DFT results

compound; space group; theory; compression modulus [GPa]
Bi4Al2Ba3; C2/c; r2SCAN+rVV10; 32